First-principles data

With PET-OMat-S (machine-learned potential), we obtain for L12 Fe₃Ni in #221 (remark: doubtful: the cell and its end members may not have kept one structure) a mixing enthalpy (reference states: Ni and Fe, both in space group Fm3̄m) of -29.41 meV/atom.